Y2SrTiO6 [R32, no. 155] by DFT-PBEsol => volume of the unit cell (hexagonal axes) 435.2 Å³, number of formula units Z 3
AgVO2(IO3)2 [Pccn, no. 56] by PBE+D3 => volume of the unit cell 2686 Å³, number of formula units Z 16
Os4GeSi3 [R3] by DFT (LDA) => volume of the unit cell (hexagonal axes) 321.9 Å³, number of formula units Z 3
BaUTe4 [C2/m, no. 12] by MACE-MPA-0 (machine-learned potential) => volume of the unit cell (24 atoms) 840.2 Å³
Au4PbSnP4 [Amm2, no. 38] by DFT-PBE => volume of the unit cell (20 atoms) 427.6 Å³
diplatinum silicide [I4/mmm, no. 139] by DFT-PBE => volume of the unit cell 94.57 Å³, number of atoms in the cell 6, volume per atom 15.76 Å³
La3YO6 [Cm] by MACE-MPA-0 (machine-learned potential) => volume of the unit cell (20 atoms) 318.4 Å³
BaHfAs2O8 [C2/m, no. 12] by DFT-r2SCAN => volume of the unit cell 381.3 Å³, number of atoms in the cell 24, volume per atom 15.89 Å³
BaBi2S6 [P-31m, no. 162] by DFT-PBEsol => volume of the unit cell (Z = 1) 263.1 Å³
double perovskite Cs2NaScF6 by SevenNet-l3i5+D3(BJ) (machine-learned potential) => volume of the unit cell (40 atoms) 700.4 Å³
CaHfSb2 [R-3m] by PET-OMat-S (machine-learned potential) => volume of the unit cell (hexagonal axes) 337.4 Å³, number of atoms in the cell 12
TaVO5 [I4mm, no. 107] by LDA+U => volume of the unit cell (Z = 2) 231.9 Å³
TiZn [R-3m, no. 166] by MACE-MPA-0 (machine-learned potential) => volume of the unit cell (hexagonal axes) 96.73 Å³, number of formula units Z 3
GaInO3 [R32, no. 155] by MACE-MPA-0 (machine-learned potential) => volume of the unit cell (hexagonal axes, Z = 6) 346.5 Å³
Ga2Si2O7 [P21/c, no. 14] by DFT-r2SCAN => volume of the unit cell 240.9 Å³, number of atoms in the cell 22, volume per atom 10.95 Å³
CsAgBi3 [I4mm, no. 107] by DFT-r2SCAN => volume of the unit cell (10 atoms) 355.1 Å³, volume per atom 35.51 Å³